DFT results

Compound; Symmetry; Theory; Remark; Calculated E_g [eV]
In₃CrO₆; No. 148; r²SCAN+U; -; 1.83
Dy₂Co₃Si₅; No. 72; r2SCAN; 4f levels left out; 0.00
Rb₄HgAs₂; No. 166; HSE06; -; 1.25
C₁₅H₁₆O₃S; No. 7; HSE06; -; 4.20